1. Ti3IrO [Cmcm]: DFT (r2SCAN) spectral position of the reflectivity minimum 440 nm, R at the reflectance dip 47 %
2. Y4AsTe2Se [P2/m]: r2SCAN+rVV10 spectral position of the reflectivity minimum 470 nm, R at the reflectance dip 21 %